Ca3Ir4Ge4 in I-43m; r²SCAN; cell volume V 436.0 Å³; number of formula units Z 2